Calculated properties

- niobium pentoxide [Pba2, no. 32]: r²SCAN magnetic moment per formula unit 0.00 μB
- CdMnO₂Se₂Sr₂ [Cm, no. 8]: HSEsol total magnetic moment 0.00 μB per formula unit
- barium manganese fluoride [Cmc2₁, no. 36]: r2SCAN+D4 (remark: in its own antiferromagnetic order) total spin moment per formula unit 0.00 μB
- intermetallic CoNi₂Ga [P4/mmm, no. 123]: PBEsol+SOC total spin moment 1.84 μB per formula unit
- schafarzikite (FeO₄Sb₂): PBE0 (remark: in its own antiferromagnetic order) total magnetic moment 0.00 μB/formula unit
- chromium tantalum vanadium oxide (Cr₁₆Ta₁₅VO₈₈) [R3m, no. 160]: r2SCAN+rVV10 total spin moment 0.00 μB per formula unit
- silver copper sulfide (AgCu₃S₈) [R-3, no. 148]: r2SCAN+rVV10 net magnetic moment 0.00 μB per formula unit
- cesium silver fluoride (CsAgF₅) [Immm, no. 71]: r²SCAN total spin moment 0.00 μB per formula unit
- Fe6BSi2 [P-62m]: HISS net moment 15.00 μB/formula unit
- barium copper scandium sulfide (BaCuScS₃) [Cmcm, no. 63]: r²SCAN total magnetic moment 0.00 μB/formula unit
- Cu₂HgO₄Si [P-3m1, no. 164]: HSE net magnetic moment 0.45 μB/formula unit
- tantalum manganese chromium sulfide (TaMnCrS₆) [Cm, no. 8]: r2SCAN+rVV10 (remark: another spin order may be lower) magnetic moment 5.99 μB/formula unit
- CsSnVO4 [P63mc]: r2SCAN+rVV10 total magnetic moment 0.00 μB per formula unit
- intermetallic TiNb₂Au₉ [P-3m1, no. 164]: TM (remark: doubtful: a missing or small moment may come from starting with too little spin, or none) net magnetic moment 0.01 μB per formula unit
- Ba₂CoIO₃ [Cmcm, no. 63]: r2SCAN+U+rVV10 total spin moment 0.00 μB per formula unit
- zinc tin arsenide [P-4m2, no. 115]: r²SCAN total magnetic moment 0.00 μB per formula unit